First-principles data

Hg3GeO4 (P1) (-0.75% biaxial strain in the (100) plane) was studied in r2SCAN+D3(BJ), where its longest Ge bond length in the first coordination shell equals 1.780 Å and its ε_zz (z normal to the (100) plane) equals 0.673 %.
Within PBEsol, GeSi5 (Imm2) (+1% uniaxial strain along [001]) is found to have a longest Ge bond length in the first coordination shell of 2.404 Å and an avg. transverse strain ε_T of -0.275 %.